With r²SCAN, harmonic, we obtain for In₂AuNa in Cmcm a r2SCAN frequency of the lowest optical mode at Γ (negative values denote imaginary frequencies) of 51 cm^-1, a highest Γ-point phonon frequency without LO-TO splitting (r2SCAN) of 185 cm^-1, a lowest cell-doubling phonon frequency (r2SCAN, negative if imaginary) of 33 cm^-1, a largest-magnitude imaginary frequency in the r2SCAN phonon spectrum (shown as negative, 0 if none) of 0 cm^-1, a maximum phonon wavenumber at the r2SCAN level of 185 cm^-1 and a r2SCAN phonon frequency averaged over all modes of 104 cm^-1.
Calculations on LuYB₂O₆ in R3̄ with r²SCAN, harmonic yield a r2SCAN frequency of the lowest optical mode at Γ (negative values denote imaginary frequencies) of 109 cm^-1, a highest Γ-point phonon frequency without LO-TO splitting (r2SCAN) of 1246 cm^-1, a lowest cell-doubling phonon frequency (r2SCAN, negative if imaginary) of 39 cm^-1, a largest-magnitude imaginary frequency in the r2SCAN phonon spectrum (shown as negative, 0 if none) of 0 cm^-1, a maximum phonon wavenumber at the r2SCAN level of 1374 cm^-1 and a r2SCAN phonon frequency averaged over all modes of 503 cm^-1.
With r²SCAN, harmonic, we obtain for ScTlO₂ in R3̄m a r2SCAN frequency of the lowest optical mode at Γ (negative values denote imaginary frequencies) of 20 cm^-1, a highest Γ-point phonon frequency without LO-TO splitting (r2SCAN) of 516 cm^-1, a lowest cell-doubling phonon frequency (r2SCAN, negative if imaginary) of -52 cm^-1, a largest-magnitude imaginary frequency in the r2SCAN phonon spectrum (shown as negative, 0 if none) of -52 cm^-1 and a maximum phonon wavenumber at the r2SCAN level of 580 cm^-1.
Calculations on CuBa₁₀B₅N₁₂ in C2/m with r²SCAN+rVV10, harmonic yield a r2SCAN frequency of the lowest optical mode at Γ (negative values denote imaginary frequencies) of 10 cm^-1, a highest Γ-point phonon frequency without LO-TO splitting (r2SCAN) of 1724 cm^-1, a largest-magnitude imaginary frequency in the r2SCAN phonon spectrum (shown as negative, 0 if none) of 0 cm^-1, a maximum phonon wavenumber at the r2SCAN level of 1731 cm^-1, a r2SCAN phonon frequency averaged over all modes of 353 cm^-1 and an upper edge divided by lower edge of the lowest-frequency gap in the r2SCAN phonon spectrum (set to 1 without a gap) of 1.58.
With r²SCAN, harmonic, we obtain for Tl2Sb2O(PO4)2 in P-1 (element: Tl) a r2SCAN frequency of the lowest optical mode at Γ (negative values denote imaginary frequencies) of 24 cm^-1, a highest Γ-point phonon frequency without LO-TO splitting (r2SCAN) of 1106 cm^-1, a lowest cell-doubling phonon frequency (r2SCAN, negative if imaginary) of 14 cm^-1, a largest-magnitude imaginary frequency in the r2SCAN phonon spectrum (shown as negative, 0 if none) of 0 cm^-1, a maximum phonon wavenumber at the r2SCAN level of 1130 cm^-1 and a r2SCAN phonon frequency averaged over all modes of 391 cm^-1.
Calculations on BiBeSrH in R3̄m with r²SCAN, harmonic yield a r2SCAN frequency of the lowest optical mode at Γ (negative values denote imaginary frequencies) of 56 cm^-1, a highest Γ-point phonon frequency without LO-TO splitting (r2SCAN) of 1694 cm^-1, a lowest cell-doubling phonon frequency (r2SCAN, negative if imaginary) of 34 cm^-1, a largest-magnitude imaginary frequency in the r2SCAN phonon spectrum (shown as negative, 0 if none) of 0 cm^-1, a maximum phonon wavenumber at the r2SCAN level of 1705 cm^-1 and a r2SCAN phonon frequency averaged over all modes of 420 cm^-1.
Calculations on HfCs₂S₃ in Cmcm with r²SCAN, harmonic yield a r2SCAN frequency of the lowest optical mode at Γ (negative values denote imaginary frequencies) of 37 cm^-1, a highest Γ-point phonon frequency without LO-TO splitting (r2SCAN) of 393 cm^-1, a lowest cell-doubling phonon frequency (r2SCAN, negative if imaginary) of 24 cm^-1, a largest-magnitude imaginary frequency in the r2SCAN phonon spectrum (shown as negative, 0 if none) of 0 cm^-1, a maximum phonon wavenumber at the r2SCAN level of 405 cm^-1 and a r2SCAN phonon frequency averaged over all modes of 146 cm^-1.